Computed values

Crystal & Symmetry & Functional & Result \\
\hline
hexagonal CsLuSe₂ & P6₃/mmc, no. 194 & r2SCAN+rVV10 & me* (DOS) 1.1 m_0; conduction band effective density of states Nc at 300 K 2.8e+19 per cm³; energy difference between the first and second conduction bands 0.33 eV; hole mass 0.83 m_0; effective hole mass for density of states calculations 3.0 m_0; valence band effective density of states Nv at 300 K 1.3e+20 per cm³ \\
monoclinic C₁₁H₁₂O₃ & P2₁, no. 4 & r2SCAN+rVV10 & me* (DOS) 16 m_0; conduction band effective density of states Nc at 300 K 1.6e+21 per cm³; energy difference between the first and second conduction bands 0.00 eV; hole mass 20 m_0; effective hole mass for density of states calculations 17 m_0; valence band effective density of states Nv at 300 K 1.7e+21 per cm³ \\
CaTb2Te4 & P2/m & r2SCAN+rVV10 & me* (DOS) 0.55 m_0; conduction band effective density of states Nc at 300 K 1e+19 per cm³; energy difference between the first and second conduction bands 0.11 eV; hole mass 0.52 m_0; effective hole mass for density of states calculations 0.80 m_0; valence band effective density of states Nv at 300 K 1.8e+19 per cm³ \\
triclinic C₈H₅NO₂ & P1̄, no. 2 & r2SCAN+rVV10 & me* (DOS) 5.6 m_0; conduction band effective density of states Nc at 300 K 3.3e+20 per cm³; energy difference between the first and second conduction bands 0.08 eV; hole mass 3.0 m_0; effective hole mass for density of states calculations 8.4 m_0; valence band effective density of states Nv at 300 K 6.1e+20 per cm³ \\
tetragonal KSn₂Cl₅ & I4/mcm, no. 140 & r2SCAN+rVV10 & me* (DOS) 1.3 m_0; conduction band effective density of states Nc at 300 K 3.8e+19 per cm³; energy difference between the first and second conduction bands 0.26 eV; hole mass 1.5 m_0; effective hole mass for density of states calculations 4.1 m_0; valence band effective density of states Nv at 300 K 2.1e+20 per cm³ \\
BaTeO3 & P21/c & r2SCAN+rVV10 & me* (DOS) 6.7 m_0; conduction band effective density of states Nc at 300 K 4.4e+20 per cm³; energy difference between the first and second conduction bands 0.08 eV; hole mass 6.2 m_0; effective hole mass for density of states calculations 13 m_0; valence band effective density of states Nv at 300 K 1.2e+21 per cm³ \\
triclinic Na₃AlF₇ & P1̄, no. 2 & r²SCAN & me* (DOS) 19 m_0; conduction band effective density of states Nc at 300 K 2.1e+21 per cm³; hole mass 9.9 m_0; effective hole mass for density of states calculations 14 m_0; valence band effective density of states Nv at 300 K 1.3e+21 per cm³; energy offset ΔE to the next same-spin valence band 0.00 eV \\
tetragonal CdNpMoO₆ & P4₂nm, no. 102 & r²SCAN & me* (DOS) 5.9 m_0; conduction band effective density of states Nc at 300 K 3.6e+20 per cm³; gap to the next-higher conduction band in the same spin channel 0.04 eV; hole mass 23 m_0; effective hole mass for density of states calculations 23 m_0; valence band effective density of states Nv at 300 K 2.7e+21 per cm³ \\
Y2AgP2O & C2/m & r²SCAN & me* (DOS) 0.55 m_0; conduction band effective density of states Nc at 300 K 1e+19 per cm³; energy difference between the first and second conduction bands 0.87 eV; hole mass 0.40 m_0; effective hole mass for density of states calculations 0.96 m_0; valence band effective density of states Nv at 300 K 2.4e+19 per cm³ \\
AlAsS4 & P222 & r2SCAN+rVV10 & me* (DOS) 2.4 m_0; conduction band effective density of states Nc at 300 K 9.4e+19 per cm³; energy difference between the first and second conduction bands 0.19 eV; hole mass 2.3 m_0; effective hole mass for density of states calculations 2.2 m_0; valence band effective density of states Nv at 300 K 8.1e+19 per cm³ \\
monoclinic Pb₂Ti₄O₉F₂ & C2/m, no. 12 & r²SCAN & me* (DOS) 4.4 m_0; conduction band effective density of states Nc at 300 K 2.3e+20 per cm³; energy difference between the first and second conduction bands 0.15 eV; hole mass 2.5 m_0; effective hole mass for density of states calculations 5.3 m_0; valence band effective density of states Nv at 300 K 3e+20 per cm³ \\
triclinic C₁₄H₁₆N₁₀O₈S₂ & P1̄, no. 2 & r2SCAN+rVV10 & me* (DOS) 4.5 m_0; conduction band effective density of states Nc at 300 K 2.4e+20 per cm³; energy difference between the first and second conduction bands 0.12 eV; hole mass 28 m_0; effective hole mass for density of states calculations 13 m_0; valence band effective density of states Nv at 300 K 1.1e+21 per cm³ \\